r²SCAN gives hexagonal Ca3FeN3 (space group P63/m, #176) (evaluated at temperature T = 300 K) a force from third-order IFCs as % of that from second-order IFCs at classical thermal displacements of 18, a 100 × τ_4ph⁻¹/τ_total⁻¹ for heat-carrying modes of 5 and a percent of lattice heat conduction due to interband phonon tunneling of 5.

r²SCAN predicts that orthorhombic Na7Sr8CaMn8H48 (space group F222, #22) has a bulk modulus B of 39 GPa.

r²SCAN gives Ba3BiO6 (space group R-3) a N(EF) including spin-orbit coupling of 0.65 per eV per atom.

r²SCAN predicts that rhombohedral Mg2CoCr3S8 (space group R-3m, #166) has a modulus of rigidity of 37.2 GPa, an E of 98.2 GPa, a Poisson ratio of 0.32, a mass density of 3.37 g/cm³, a bulk modulus under hydrostatic loading of 91.3 GPa and a universal elastic anisotropy index of 0.71.

r²SCAN predicts that cubic Mg2PtAg (space group Fm-3m, #225) has a volume-normalized absorption cross section of a small nanosphere in water (400–700 nm) of 22 μm²/μm³ and a volume-normalized absorption cross section of a small nanosphere in water (700–1350 nm) of 1.7 μm²/μm³.

r²SCAN gives MgTiAg2 (space group Fm-3m) a ħω_p of 3.45 eV, an rms Fermi velocity ⟨v_F²⟩^(1/2) of 3.73 ×10⁵ m/s and a ρ0 × λ of 17.2 ×10⁻¹⁶ Ω m².

r²SCAN predicts that orthorhombic BaSr7Ti4Tc4O24 (space group Pmmm, #47) has a largest atomic magnetic moment of 1.43 μ_B, a spontaneous magnetization of 0.00 T and an energy of the lowest non-ferromagnetic order relative to the ferromagnetic state of -401 meV per magnetic atom.

r2SCAN+rVV10 predicts that monoclinic RaBi2O4 (space group C2/m, #12) has a hole effective mass along [010] of 1.2 m₀, a hole effective mass at 3° from the a* axis of 2.4 m₀ and a mh at 3° to [001] of 5.6 m₀.